formula	symmetry	functional	unit cell volume (Z = 4) [Å³]
TiVSi₄	F222	PET-MAD-S 1.6 (machine-learned potential)	314.6